## Rb2CdPbTe4 [P42/mcm, No. 132]
GGA-PBEsol results
volume of the conventional unit cell: 551.9 Å³
number of atoms in the cell: 16